First-principles data

We ran r2SCAN+rVV10 on SnKCsSeS₂ (C2/m) and found that its E_hull is 0.0 meV atom⁻¹, its cohesive energy of the solid is 3.46 eV/atom, its density is 3.59 g/cm³ and its formation enthalpy with spin-orbit coupling is -1.118 eV/atom.

We ran r²SCAN on Y2CoNiSn4 (Pm) and found that its N(E_F) including spin-orbit coupling is 0.29 per eV per atom.

We ran r2SCAN+rVV10 on the gold indium niobium oxide AuIn₁₆Nb₁₅O₄₈ (P1) and found that its computed energy band gap is 0.00 eV.

When the francium sodium scandium bromide Fr₂NaScBr₆ (Fm3̄m) is calculated with r2SCAN+rVV10, the minimum scandium–bromine bond distance d_min is 2.64 Å, the minimum sodium–bromine bond distance d_min is 2.88 Å and the minimum francium–bromine bond distance d_min is 3.90 Å.

When the rubidium lithium indium chloride RbLi₂InCl₆ (R3̄) is calculated with r2SCAN+rVV10, the electron band mass is 0.98 m_e.

When CsTmZnTe3 (Cmcm) is calculated with r2SCAN+rVV10 (remark: 4f levels left out), the computed energy band gap is 1.72 eV.

We ran HSE06 on BaAg2SiSe4 (I-42m) and found that its computed energy band gap is 1.25 eV. When it is measured, the band gap is 1.83 eV (tetragonal).

We ran r2SCAN+rVV10 shifted to the HSE06 gap on the potassium palladium bromide K₂PdBr₅ (I4mm) and found that its computed E_onset − E_g is 0.35 eV, its direct absorption onset at α = 10 μm⁻¹ is 1.40 eV, its α_direct at λ = 589 nm is 17 per μm and its limiting efficiency of a 0.5-micrometre-thick solar cell based on the direct absorption spectrum is 21.7 %.

We ran r²SCAN on the potassium plutonium iridium oxide KPuIrO₆ (C2/m) and found that its mean atomic volume is 16.1 Å³/atom.

When Ag (001) on top of Li₂SiO₃ (100) is calculated with r2SCAN+rVV10 with HSE06 band edges, the Φ_Bn is 3.56 eV.

We ran r²SCAN on GaZnGeN₃ (P2₁) and found that its mean atomic volume is 11.4 Å³/atom.

We ran r²SCAN on the Ti-Ag-Sn compound Ti₆AgSn (P6̄m2) (remark: doubtful) and found that its phonon-limited basal-plane resistivity at 300 K is 111.0 micro-ohm cm, its phonon resistivity ρ_ph parallel to c at T = 300 K is 186.7 micro-ohm cm, its e-ph coupling constant is 0.371 and its electron mean free path λ (300 K) is 2.149 nm.

We ran r²SCAN on Cu₃O₂F₂ (P2₁/c) and found that its computed energy band gap is 1.15 eV.

When MnCo5Al4 (P4/mmm) is calculated with r²SCAN, the shear elastic modulus is 124 GPa, the elastic modulus (E) is 304 GPa, the lateral contraction ratio ν is 0.22, the density is 6.65 g/cm³, the bulk modulus −V(∂P/∂V) is 182 GPa and the universal anisotropy index A^U is 0.49.

When SrAu2AgGe (Imm2) is calculated with PET-MAD-S 1.6 (machine-learned potential), the lowest optical-branch frequency at the BZ center (negative for an imaginary mode) is 32.36 cm^-1.

We ran r2SCAN+rVV10 on the gallium iridium sulfide GaIrS₃ (P2₁/m) (at 300 K) and found that its lattice thermal conductivity is 16 W m⁻¹ K⁻¹, its lattice thermal conductivity κ_pure of isotopically pure material is 17 W m⁻¹ K⁻¹, its phonon thermal conductivity κ_ph in grains of size 100 nm is 7.6 W m⁻¹ K⁻¹, its phonon thermal diffusivity D_ph is 9.0 mm²/s, its constant-volume heat capacity is 1.82 MJ/(m³ K) and its heat-capacity-weighted mean anharmonic linewidth relative to frequency (%) is 1.1.

We ran r2SCAN+rVV10 on CdCl₂·2H₂O (C2/m) and found that its minimum oxygen–hydrogen bond distance d_min is 0.97 Å, its minimum hydrogen–chlorine bond distance d_min is 2.24 Å and its minimum cadmium–oxygen bond distance d_min is 2.27 Å.

When Li3Zn2SbO6 (C2/m) is calculated with r²SCAN, the shear elastic modulus is 60.7 GPa, the elastic modulus (E) is 155 GPa, the lateral contraction ratio ν is 0.28, the density is 5.32 g/cm³, the bulk modulus −V(∂P/∂V) is 112 GPa and the universal anisotropy index A^U is 2.0.

When MnBaO₂Se (Cmcm) (at 300 K) is calculated with r²SCAN, the median phonon mean free path for heat conduction is 18 nm, the v_median of heat-carrying phonons is 3.2 km s⁻¹ and the median heat-carrier lifetime is 5.4 ps.

When SnN₂H₄F₂ (C2/m) is calculated with r2SCAN and r2SCAN+rVV10, the low-frequency dielectric constant is 6.1.

When conduction-band electrons in magnesium mercury telluride Mg₂HgTe₃ (Cc) is calculated with r2SCAN + spin-orbit coupling, the peak thermoelectric power factor per relaxation time at 300 K is 4.2 ×10¹⁰ W/(m K² s), the peak thermoelectric power factor per relaxation time at 600 K is 14 ×10¹⁰ W/(m K² s) and the peak thermoelectric power factor per relaxation time at 900 K is 24 ×10¹⁰ W/(m K² s).

We ran r2SCAN+rVV10 shifted to the HSE06 gap on CsLiSiP2 (C2/m) and found that its real part of the refractive index for E ∥ b at 589 nm is 2.62, its refractive index for 589 nm light polarised at an angle of 34° to the a-axis is 2.64 and its refractive index (589 nm, 44° from c) is 2.79.

We ran r²SCAN on Ti2Pd2Zn3 (C2/m) and found that its elastic stiffness C44 is 34.1 GPa, its elastic stiffness C55 is 41.2 GPa, its elastic stiffness C66 is 65.4 GPa, its elastic stiffness C15 is -12.0 GPa, its elastic stiffness C25 is 23.4 GPa and its elastic stiffness C35 is 8.2 GPa.

When the bismuth iron fluoride BiFe₂F₉ (P321) is calculated with optB88-vdW (remark: not the ground state; doubtful), the electron band mass is 5.69 m_e.